DFT results

Crystal & Symmetry & Case & Functional & Remark & Result \\
\hline
BaSr3F8 & Pm-3m & point defect V_F & r2SCAN with HSE06 band edges & - & charge-state transition level (+/0) referenced to the VBM 6.88 eV; charge-state transition level (+/0) under the CBM 1.74 eV; charge-state transition level (0/-) referenced to the VBM 8.25 eV; charge-state transition level (0/-) under the CBM 0.38 eV \\
Sb2S3 (antimony trisulfide) & C2/m & point defect H_i & HSE06 & - & charge-state transition level (+/-) referenced to the VBM 1.24 eV; charge-state transition level (+/-) under the CBM 0.36 eV \\
cubic scandium oxide & Ia-3 & Al_Sc–V_Sc complex & HSE06 & - & charge-state transition level (0/3-) referenced to the VBM 1.97 eV; charge-state transition level (0/3-) under the CBM 3.73 eV \\
InGaN2 & Pmc2_1 & point defect N_Ga & HSE06 & - & charge-state transition level (+/0) referenced to the VBM 1.08 eV; charge-state transition level (+/0) under the CBM 0.50 eV \\
LiSi2N3 & Cmc2_1 & point defect P_Si & r2SCAN with HSE06 band edges & further charges may be stable & charge-state transition level (+/-) referenced to the VBM 4.70 eV; charge-state transition level (+/-) under the CBM 1.81 eV; charge-state transition level (-/3-) referenced to the VBM 5.58 eV; charge-state transition level (-/3-) under the CBM 0.93 eV \\
SrCuScSe2S & Cmcm & point defect V_Sr & r2SCAN with HSE06 band edges & further charges may be stable & charge-state transition level (-/2-) referenced to the VBM 0.15 eV; charge-state transition level (-/2-) under the CBM 1.47 eV \\
Ag2HgGeS4 & Pc & Ag vacancy, site 2a at 0.23 0.32 0.75 & DD-RSH-CAM & - & charge-state transition level (+/-) referenced to the VBM 0.39 eV; charge-state transition level (+/-) under the CBM 1.55 eV \\
Cd8Te7Se & F-43m & Se vacancy & HSE06 & further charges may be stable & charge-state transition level (2+/0) referenced to the VBM 1.06 eV; charge-state transition level (2+/0) under the CBM 0.35 eV \\
Tb2SiCl2 & P-3m1 & point defect Si_i & r2SCAN+rVV10 with HSE06 band edges & further charges may be stable; 4f levels left out & charge-state transition level (2+/+) referenced to the VBM 0.15 eV; charge-state transition level (2+/+) under the CBM 0.03 eV; charge-state transition level (+/0) referenced to the VBM 0.18 eV; charge-state transition level (+/0) under the CBM 0.01 eV \\
Sr2P2S6 & P2_1/c & point defect Se_S, site 4e at 0.28 0.69 0.96 & r2SCAN with HSE06 band edges & further charges may be stable & charge-state transition level (+/0) referenced to the VBM 0.36 eV; charge-state transition level (+/0) under the CBM 3.91 eV \\
cubic barium fluoride & Fm-3m & point defect S_F & HSE06 & further charges may be stable & charge-state transition level (3+/2+) referenced to the VBM 2.55 eV; charge-state transition level (3+/2+) under the CBM 6.21 eV; charge-state transition level (2+/+) referenced to the VBM 2.74 eV; charge-state transition level (2+/+) under the CBM 6.03 eV; charge-state transition level (+/0) referenced to the VBM 3.66 eV; charge-state transition level (+/0) under the CBM 5.11 eV \\
SrCa4O5 & C2/m & point defect V_O, site 2c at 0 0 0.5 & HSE06 & further charges may be stable & charge-state transition level (2+/+) referenced to the VBM 2.31 eV; charge-state transition level (2+/+) under the CBM 2.85 eV; charge-state transition level (+/0) referenced to the VBM 3.86 eV; charge-state transition level (+/0) under the CBM 1.31 eV \\
SrCaNF & R3m & point defect V_N & DD-RSH-CAM & further charges may be stable & charge-state transition level (3+/2+) referenced to the VBM 0.79 eV; charge-state transition level (3+/2+) under the CBM 2.92 eV; charge-state transition level (2+/+) referenced to the VBM 1.97 eV; charge-state transition level (2+/+) under the CBM 1.74 eV; charge-state transition level (+/0) referenced to the VBM 3.70 eV; charge-state transition level (+/0) under the CBM 0.02 eV \\
Ba3Al(BO3)3 & R-3 & point defect Mg_Al, site 3a at 0 0 0 & r2SCAN with HSE06 band edges & further charges may be stable & charge-state transition level (0/-) referenced to the VBM 1.23 eV; charge-state transition level (0/-) under the CBM 5.11 eV \\
Ag2TeO3 (silver tellurite) & P2_1/c & point defect Sb_Te & DD-RSH-CAM & further charges may be stable & charge-state transition level (0/-) referenced to the VBM 1.17 eV; charge-state transition level (0/-) under the CBM 2.88 eV \\
Sr6Y2Al4O15 & C2 & N on O's site, site 2a at 0 0.5 0 & HSE06 & - & charge-state transition level (+/0) referenced to the VBM 1.39 eV; charge-state transition level (+/0) under the CBM 4.34 eV; charge-state transition level (0/-) referenced to the VBM 2.21 eV; charge-state transition level (0/-) under the CBM 3.52 eV \\
RuMo2Se4 & P-1 & I on Se's site, site 2i at 0.28 0.79 0.78 & DD-RSH-CAM & - & charge-state transition level (+/0) referenced to the VBM 0.87 eV; charge-state transition level (+/0) under the CBM 0.03 eV \\
arsenopyrite-type RhP2 & P21/c & S on P's site, site 4e at 0.34 0.62 0.13 & r2SCAN with HSE06 band edges & further charges may be stable & charge-state transition level (+/0) referenced to the VBM 0.78 eV; charge-state transition level (+/0) under the CBM 0.04 eV \\
CuSi2P3 & Cc & point defect C_P, site 4a at 0.12 0.25 0.88 & HSE06 & - & charge-state transition level (0/-) referenced to the VBM 0.05 eV; charge-state transition level (0/-) under the CBM 0.93 eV \\
sinoite (disilicon dinitride oxide) & - & B_Si–F_O complex & r²SCAN & B_Si–F_O(-2) is lower with its parts further apart; the host may rearrange around B_Si–F_O(-2) & charge-state transition level (0/2-) referenced to the VBM 5.36 eV \\
Ge4Se9 & Pca21 & P on Se's site, site 4a at 0.18 0.54 0.81 & DD-RSH-CAM & further charges may be stable & charge-state transition level (+/-) referenced to the VBM 1.24 eV; charge-state transition level (+/-) under the CBM 1.78 eV \\
CaMgB14 & Imma & C on B's site, site 8h at 0 0.14 0.38 & HSE06 & - & charge-state transition level (+/0) referenced to the VBM 1.74 eV; charge-state transition level (+/0) under the CBM 0.03 eV \\
NaLaGa4S8 & Fddd & point defect V_S, site 32h at 0.0 0.0 0.58 & DD-RSH-CAM & further charges may be stable & charge-state transition level (2+/0) referenced to the VBM 2.21 eV; charge-state transition level (2+/0) under the CBM 1.62 eV; charge-state transition level (0/-) referenced to the VBM 3.49 eV; charge-state transition level (0/-) under the CBM 0.34 eV; charge-state transition level (-/2-) referenced to the VBM 3.51 eV; charge-state transition level (-/2-) under the CBM 0.33 eV \\
beta-silicon nitride & - & point defect Ce_Si & HSE06 & - & charge-state transition level (+/0) referenced to the VBM 0.15 eV; charge-state transition level (+/0) under the CBM 5.62 eV; charge-state transition level (0/-) referenced to the VBM 3.05 eV; charge-state transition level (0/-) under the CBM 2.72 eV \\
Sr2NF (strontium nitride fluoride) & Fd-3m & point defect N_F & r2SCAN with HSE06 band edges & further charges may be stable & charge-state transition level (-/2-) referenced to the VBM 1.31 eV; charge-state transition level (-/2-) under the CBM 1.14 eV \\
Sr2Zr3O8 & C2/m & point defect V_O, site 4i at 0.4 0 0.55 & r2SCAN with HSE06 band edges & further charges may be stable & charge-state transition level (2+/+) referenced to the VBM 3.43 eV; charge-state transition level (2+/+) under the CBM 2.08 eV; charge-state transition level (+/0) referenced to the VBM 4.41 eV; charge-state transition level (+/0) under the CBM 1.10 eV \\
BaZn2Si2O7 & Cmcm & point defect V_Zn & r2SCAN with HSE06 band edges & further charges may be stable & charge-state transition level (-/2-) referenced to the VBM 2.25 eV; charge-state transition level (-/2-) under the CBM 3.02 eV \\
ZrP2S6 & P4_2/m & point defect N_S, site 8k at 0.21 0.31 0.18 & HSE06 & - & charge-state transition level (+/-) referenced to the VBM 0.71 eV; charge-state transition level (+/-) under the CBM 1.79 eV \\
scheelite hafnium germanate & - & point defect H_i & DD-RSH-CAM & - & charge-state transition level (+/-) referenced to the VBM 5.33 eV; charge-state transition level (+/-) under the CBM 2.30 eV \\
InSbO4 (indium antimonate) & P2_1/c & point defect V_O, site 4e at 0.17 0.17 0.37 & HSE06 & further charges may be stable & charge-state transition level (2+/0) referenced to the VBM 2.02 eV; charge-state transition level (2+/0) under the CBM 0.72 eV \\
Sn3GeO8 & Immm & point defect Sb_Sn, site 2a at 0 0 0 & DD-RSH-CAM & - & charge-state transition level (+/0) referenced to the VBM 4.18 eV; charge-state transition level (+/0) under the CBM 0.02 eV \\
cubic indium oxide & - & N_O–H_i complex & r²SCAN & N_O–H_i(+6) is lower with its parts further apart; N_O–H_i(+6) may not be converged; N_O–H_i(+4) may not be converged; the host may rearrange around N_O–H_i(+6) & charge-state transition level (6+/4+) referenced to the VBM -0.59 eV \\